Calculated properties

ZnO in #216 by CHGNet 0.3.0 (machine-learned potential) => cell volume V (Z = 4) 99.24 Å³
CoBi₂SnO₆ in #146 by SevenNet-0 (machine-learned potential) => unit cell volume (hexagonal axes) 417.0 Å³, number of formula units Z 3
KBaAg₄ in #191 by r2SCAN meta-GGA => volume of the unit cell 177.6 Å³, number of atoms in the cell 6, volume per atom 29.60 Å³
MgRh₆Pt in #12 by r2SCAN meta-GGA => conventional cell volume 226.5 Å³, number of formula units Z 2